First-principles data

AlCsMo2O8 in No. 164 by r²SCAN => electron density-of-states effective mass 7.2 m0, conduction-band effective DOS at 300 K 4.9e+20 cm⁻³, gap to the next-higher conduction band 0.00 eV, hole mass 3.2 m0, mh* (DOS) 4.9 m0, Nv at 300 K 2.7e+20 cm⁻³
O4PuTl in No. 14 by r²SCAN => electron density-of-states effective mass 5.0 m0, conduction-band effective DOS at 300 K 2.8e+20 cm⁻³, gap to the next-higher conduction band in the same spin channel 0.08 eV, hole mass 3.7 m0, mh* (DOS) 4.7 m0, Nv at 300 K 2.6e+20 cm⁻³
Cl8Rb2Sn3 in No. 12 by r²SCAN+rVV10 => electron density-of-states effective mass 0.91 m0, conduction-band effective DOS at 300 K 2.2e+19 cm⁻³, gap to the next-higher conduction band 0.36 eV, hole mass 6.2 m0, mh* (DOS) 9.0 m0, Nv at 300 K 6.7e+20 cm⁻³
β-BeCl2 by r²SCAN => electron density-of-states effective mass 1.0 m0, conduction-band effective DOS at 300 K 2.5e+19 cm⁻³, gap to the next-higher conduction band 0.31 eV, hole mass 8.7 m0, mh* (DOS) 11 m0, Nv at 300 K 9.6e+20 cm⁻³
InRb3S3 in No. 12 by r²SCAN+rVV10 => electron density-of-states effective mass 0.35 m0, conduction-band effective DOS at 300 K 5.2e+18 cm⁻³, gap to the next-higher conduction band 1.22 eV, hole mass 6.9 m0, mh* (DOS) 6.1 m0, Nv at 300 K 3.7e+20 cm⁻³
HoRbSSe in No. 160 by r²SCAN+rVV10 => electron density-of-states effective mass 1.3 m0, conduction-band effective DOS at 300 K 3.8e+19 cm⁻³, gap to the next-higher conduction band 2.56 eV, hole mass 0.78 m0, mh* (DOS) 1.6 m0, Nv at 300 K 5.2e+19 cm⁻³
C20H17NO in No. 2 by r²SCAN+rVV10 => electron density-of-states effective mass 7.5 m0, conduction-band effective DOS at 300 K 5.2e+20 cm⁻³, gap to the next-higher conduction band 0.02 eV, hole mass 12 m0, mh* (DOS) 7.9 m0, Nv at 300 K 5.6e+20 cm⁻³
O8P2Rb3Sc in No. 164 by r²SCAN => electron density-of-states effective mass 2.2 m0, conduction-band effective DOS at 300 K 8e+19 cm⁻³, gap to the next-higher conduction band 0.19 eV, hole mass 4.1 m0, mh* (DOS) 11 m0, Nv at 300 K 8.5e+20 cm⁻³